DFT results

formula & space group & functional & result & observed \\
\hline
TcOCl$_4$ & P2$_1$/c, no. 14 & r2SCAN+rVV10 & energy above hull 0.0 meV/atom; cohesive energy 3.46 eV/atom; density 3.03 g/cm³ & - \\
Sn$_3$EuI$_8$ & R$\bar{3}$m, no. 166 & r2SCAN+rVV10 & energy above hull 5 meV/atom; cohesive energy 2.89 eV/atom; density 5.10 g/cm³; formation energy with spin-orbit coupling -0.831 eV/atom & - \\
SnV3S6 & P63/mcm & DFT-r2SCAN & energy above hull 75 meV/atom; cohesive energy 4.48 eV/atom; density 3.90 g/cm³; formation energy with spin-orbit coupling -0.982 eV/atom & - \\
Sn$_2$PdRuNb$_2$ & I$\bar{4}$2d, no. 122 & DFT-r2SCAN & energy above hull 2 meV/atom; cohesive energy 5.34 eV/atom; density 8.80 g/cm³; formation energy with spin-orbit coupling -0.374 eV/atom & - \\
Ti$_4$InCuSe$_8$ & R3m, no. 160 & DFT-r2SCAN & energy above hull 12 meV/atom; cohesive energy 4.36 eV/atom; density 5.34 g/cm³ & - \\
AgLaCa$_2$Te$_4$ & P2/m, no. 10 & r2SCAN+rVV10 & energy above hull 94 meV/atom; cohesive energy 4.22 eV/atom; density 5.46 g/cm³; formation energy with spin-orbit coupling -1.477 eV/atom & - \\
WMgF$_6$ & R$\bar{3}$, no. 148 & r2SCAN+U & energy above hull 0.0 meV/atom; density 5.00 g/cm³ & - \\
C5H6N10O & P-1 & r2SCAN+rVV10 & energy above hull 375 meV/atom; cohesive energy 4.60 eV/atom; density 1.84 g/cm³ & - \\
Al$_2$HgCsCl$_8$ & R$\bar{3}$, no. 148 & r2SCAN+rVV10 & energy above hull 81 meV/atom; cohesive energy 3.36 eV/atom; density 3.24 g/cm³; formation energy with spin-orbit coupling -1.726 eV/atom & - \\
AlMgCsH$_6$ & Imma, no. 74 & DFT-r2SCAN & energy above hull 0.0 meV/atom; cohesive energy 2.52 eV/atom; density 2.77 g/cm³ & - \\
AgPbRhF6 & P42nm & DFT-r2SCAN & energy above hull 44 meV/atom; cohesive energy 3.73 eV/atom; density 6.02 g/cm³; formation energy with spin-orbit coupling -1.869 eV/atom & - \\
PuSe$_2$I$_2$ & P$\bar{1}$, no. 2 & r2SCAN+rVV10 & energy above hull 14 meV/atom; cohesive energy 3.48 eV/atom; density 6.23 g/cm³; formation energy with spin-orbit coupling -1.076 eV/atom & - \\
TcAcNa$_2$N$_4$ & Pmn2$_1$, no. 31 & DFT-r2SCAN & energy above hull 5 meV/atom; cohesive energy 4.54 eV/atom; density 5.10 g/cm³; formation energy with spin-orbit coupling -0.648 eV/atom & - \\
VKCs$_2$OF$_5$ & I4mm, no. 107 & r2SCAN+U & energy above hull 0.0 meV/atom; density 4.24 g/cm³ & - \\
NiRhPtZn & F-43m & DFT-r2SCAN & energy above hull 50 meV/atom; cohesive energy 4.59 eV/atom; density 13.23 g/cm³; formation energy with spin-orbit coupling -0.267 eV/atom & - \\
RbLuP2S6 & P-1 & DFT-r2SCAN & energy above hull 0.0 meV/atom; cohesive energy 4.05 eV/atom; density 3.46 g/cm³ & - \\
Ba2BN2Cl & R-3m & DFT-r2SCAN & energy above hull 0.0 meV/atom; cohesive energy 5.21 eV/atom; density 3.96 g/cm³ & Ba2BN2Cl (cubic): density 4.44 g/cm³ (173 K, calculated from X-ray cell) \\
Ti2PdPtGe2 & Pm & DFT-r2SCAN & energy above hull 33 meV/atom; cohesive energy 5.31 eV/atom; density 8.63 g/cm³; formation energy with spin-orbit coupling -0.821 eV/atom & - \\
In$_2$MnBiS$_6$ & P$\bar{1}$, no. 2 & DFT-r2SCAN & energy above hull 94 meV/atom; cohesive energy 3.44 eV/atom; density 4.73 g/cm³; formation energy with spin-orbit coupling -0.601 eV/atom & - \\
ScCeBr$_6$ & P$\bar{3}$1m, no. 162 & r2SCAN+rVV10 & energy above hull 109 meV/atom; cohesive energy 4.14 eV/atom; density 3.96 g/cm³ & - \\
BaGeMoO5 & C2/c & r2SCAN+U & energy above hull 14 meV/atom; density 5.60 g/cm³ & - \\
PuU$_2$Rb$_3$O$_9$ & P3m1, no. 156 & r2SCAN+U & energy above hull 43 meV/atom; density 7.58 g/cm³ & - \\
BaBe$_2$P$_2$O$_8$ & P$\bar{3}$m1, no. 164 & DFT-r2SCAN & energy above hull 0.0 meV/atom; cohesive energy 5.94 eV/atom; density 3.48 g/cm³ & BaBe2P2O8 (minjiangite, P6/mmm): density 3.49 g/cm³ (single crystal, calculated from X-ray cell) \\
Ga2AlVO6 & C2/c & r2SCAN+U & energy above hull 0.0 meV/atom; density 5.06 g/cm³ & - \\